Computed values

Task: estimate the r2SCAN+U result for Co1 F6 K1 Sb1 (#143).
Answer: ΔHf -2.5 eV/atom